When MgAu₄P₂ (space group P4₂/mnm, no. 136) is calculated with MACE-MPA-0 (machine-learned potential), the unit cell volume (14 atoms) is 268.1 Å³ and the volume per atom is 19.15 Å³.